Computed values

| Crystal | Space group | Theory | Remark | Result |
|---|---|---|---|---|
| K2AgAs | Cmcm, orthorhombic | r2SCAN | - | unit cell volume (16 atoms) 475.2 Å³; volume per atom 29.70 Å³ |
| K3AcI6 | C2, monoclinic | r2SCAN+rVV10 | - | volume of the unit cell (20 atoms) 978.0 Å³; volume per atom 48.90 Å³ |
| TaMo2C2 | R-3m, rhombohedral | r2SCAN | - | unit cell volume (hexagonal axes) 179.2 Å³; number of atoms in the cell 15 |
| TiV4W | F-43m, cubic | r2SCAN | - | cell volume V 342.8 Å³; number of formula units Z 4 |
| CH | P63/mmc, hexagonal | r2SCAN+rVV10 | - | unit cell volume 54.08 Å³; number of formula units Z 4 |
| CsVS2 | C2/c | PET-OMat-S (machine-learned potential) | - | cell volume V 506.9 Å³; number of formula units Z 4 |
| Sr4MoWO8 | Cmmm | PBEsol | doubtful | unit cell volume (28 atoms) 390.0 Å³ |
| Sc5GeS5 | C2/m, monoclinic | PBEsol | - | cell volume 419.8 Å³; number of atoms in the cell 22; volume per atom 19.08 Å³ |
| RuO2 | P42/mnm, tetragonal | LDA | - | conventional cell volume 60.64 Å³; number of atoms in the cell 6 |
| perovskite YScO3 | - | HSE06 | - | unit cell volume (20 atoms) 244.0 Å³ |
| Cd2OS | P3m1, trigonal | SevenNet-l3i5 (machine-learned potential) | - | cell volume (4 atoms) 85.14 Å³; volume per atom 21.29 Å³ |
| Fe3Co2Ni2 | Cm, monoclinic | MACE-MPA-0 (machine-learned potential) | - | unit cell volume 160.9 Å³; number of formula units Z 2 |
| AuTeBr | P21/c | r2SCAN+rVV10 | - | unit cell volume (Z = 4) 346.3 Å³; volume per atom 28.86 Å³ |
| CsRb2InBr2Cl2 | P2/m | r2SCAN+rVV10 | - | unit cell volume (Z = 1) 308.0 Å³ |
| CeNiSi | P63/mmc, hexagonal | SevenNet-0 (machine-learned potential) | - | unit cell volume (Z = 2) 112.6 Å³; volume per atom 18.76 Å³ |
| PtS2 | P-3m1 | PBE+D3(BJ) | - | volume of the conventional unit cell (3 atoms) 51.63 Å³; volume per atom 17.21 Å³ |
| HfIn3N4 | Pm-3m | PBEsol | - | volume of the unit cell (Z = 1) 100.8 Å³ |
| OsTe2 | Pa-3 | PBEsol | - | volume of the conventional unit cell 261.4 Å³; number of formula units Z 4 |
| L10 FePt | P4/mmm | MS-PBEl | - | unit cell volume (2 atoms) 27.32 Å³ |
| CuZnNI | R3m, rhombohedral | PBE | - | unit cell volume (hexagonal axes, 12 atoms) 216.1 Å³ |
| BaAg2Se2 | P-3m1, trigonal | r2SCAN+rVV10 | - | unit-cell volume (Z = 1) 130.9 Å³ |
| CeNiMg | P-62m | SevenNet-l3i5 (machine-learned potential) | - | unit cell volume (9 atoms) 185.2 Å³ |
| BaSnF4 | P4/nmm | r2SCAN | - | cell volume 208.7 Å³; number of formula units Z 2; volume per atom 17.39 Å³ |
| MgGeTeO6 | P312, trigonal | PBEsol | - | unit-cell volume (9 atoms) 98.19 Å³ |
| HfCl2 | R3m, rhombohedral | r2SCAN+D3(BJ) | - | unit-cell volume (hexagonal axes, Z = 3) 186.8 Å³; volume per atom 20.76 Å³ |
| PbBi2Po2 | P-3m1, trigonal | r2SCAN+rVV10 | - | cell volume V 542.2 Å³; number of formula units Z 3 |
| Sr7LaTa6V2O24 | R3, rhombohedral | r2SCAN | - | unit cell volume (hexagonal axes) 1547 Å³; number of atoms in the cell 120; volume per atom 12.89 Å³ |
| Sc4ZrCd5 | P4/mmm, tetragonal | PBEsol | - | unit cell volume 210.8 Å³; number of formula units Z 1 |
| Cs2NiTeO6 | P-3m1, trigonal | SG4 | - | volume of the unit cell (10 atoms) 183.8 Å³; volume per atom 18.38 Å³ |
| Ru3AuAl4 | Pmmm, orthorhombic | r2SCAN+SOC | - | unit cell volume (8 atoms) 109.7 Å³ |
| Ni3Ga | Pm-3m | PBEsol | - | unit cell volume (4 atoms) 43.95 Å³ |
| BaCa2S3 | Immm | MS1 | - | volume of the conventional unit cell 338.4 Å³; number of atoms in the cell 12; volume per atom 28.20 Å³ |